First-principles data

With HSE, we obtain for ordered TlI$_{0.5}$Br$_{0.5}$ [#51] a calculated E$_g$^dir of 2.45 eV.
With r²SCAN+rVV10, we obtain for TlAuTe [#63] a calculated E$_g$^dir of 0.79 eV.
Calculations on cesium hexafluoroiodate(V) [#225] with HSE yield a calculated E$_g$^dir of 5.45 eV.
Calculations on orthorhombic BaBr2 [Pnma] with HSE yield a calculated E$_g$^dir of 5.34 eV.
With HSE, we obtain for TlAuSe$_3$ [#15] a calculated E$_g$^dir of 1.51 eV.
Measurements on Na2ZnSnS4 (I-4) find a band gap of 3.1 eV (tetragonal). Calculations on Na$_2$ZnSnS$_4$ [#82] with HSE yield a calculated E$_g$^dir of 3.10 eV.
In experiments on Hg5In2Te8 (F-43m), the band gap is 0.7 eV (298 K). With HSE, we obtain for Hg$_5$In$_2$Te$_8$ [#119] a calculated E$_g$^dir of 0.83 eV.
With r²SCANh, we obtain for BiPdO$_2$Br [#107] a calculated E$_g$^dir of 1.39 eV and a crystallographic density D$_x$ of 7.65 g cm⁻³.
With r²SCAN+rVV10, we obtain for Na$_2$InGaTe$_4$ [#82] a calculated E$_g$^dir of 1.87 eV.
Calculations on BaNi$_2$(AsO$_4$)$_2$ [#148] with r²SCAN yield a calculated E$_g$^dir of 3.24 eV.
With HSE, we obtain for Hg$_2$NiPdS$_4$ [#15] a calculated E$_g$^dir of 2.11 eV.
In the lab, ZnGeN2 (orthorhombic, Pna21) shows a band gap of 3.3 eV (direct). Calculations on zinc germanium dinitride [#26] with r²SCAN yield a calculated E$_g$^dir of 1.76 eV.